First-principles data

MgAl2GeN4 in I-42m, interstitial C / the study of a defect (r²SCAN, against HSE06's band edges) / ΔHf of the defect at EF = E_VBM + Eg/2 in its most favorable growth limit: 5.30 eV / interstitial formation energy at mid-gap (elemental reference): 5.22 eV
Nb₃Co₃C in Fd3̄m / r2SCAN / plasma frequency: 2.66 eV / root-mean-square Fermi velocity: 2.06 ×10⁵ m/s / λ × ρ0: 16.8 ×10⁻¹⁶ Ω m² / charge-current spin polarization Pj: 56 %
Ag2Cu2TiS4 in I-42m / r2SCAN / m*_DOS (electrons): 4.0 m0 / CB effective density of states at 300 K: 2e+20 per cm³ / spacing of the two lowest CBs: 0.00 eV / effective mass of holes: 1.4 m0 / DOS effective mass m*_DOS (holes): 2.8 m0 / effective density of states for holes at T = 300 K: 1.2e+20 per cm³
Ca₂AuGa (110) surface in Amm2, 9.1 Å slab / r2SCAN / surface energy per unit area: 0.72 J/m^2
Sr2Ir3Al9 in C2/c / r2SCAN / Fermi-level density of states: 0.35 per eV per atom
a-(SiO₂)₀.₆₈₅(SrO)₀.₂₂₈(K₂O)₀.₀₈₇ / r²SCAN+rVV10 (remark: a learned potential made the glass) / 300 K min. thermal conductivity (Cahill-Pohl): 0.84 W/m-K / high-temperature amorphous limit of thermal conductivity (Cahill–Pohl): 0.92 W/m-K / longitudinal acoustic (LA) sound velocity vLA: 4.72 km s⁻¹ / transverse elastic wave velocity: 2.73 km s⁻¹
HfPt₂Se₃Te₃ in Cm, nanosheet, 1 layer thick / r²SCAN+D3(BJ) / mean nearest-neighbour (NN) spacing: 2.615 angstrom / thickness t measured between outermost atomic centres: 3.406 angstrom / unit-cell edge length a: 3.846 angstrom / lattice parameter b: 19.25 angstrom
YCrGe₃ in P6₃/mmc / r2SCAN / net magnetization: 0.00 μB per atom